Simulation summary

tetragonal Ba2FNiO3 (space group P4/nmm) | HSE06 | density of states within about 0.4 eV of the Fermi energy: 0.198 states/eV per atom | spin polarization near E_F: 59.51 % | shear modulus (VRH average): 39.41 GPa | modulus of elasticity (Hill average): 102.4 GPa | elastic constant C11: 140.0 GPa | elastic constant C12: 58.55 GPa
trigonal tungsten molybdenum aluminum nitride W2Mo3AlN6 (space group P3m1), neutral V_{Mo} defect (site 3 of 3), 48-atom cell, from the pure elements | HSE06 (remark: doubtful: it includes the strain energy of another functional's geometry) | E_f: 1.88 eV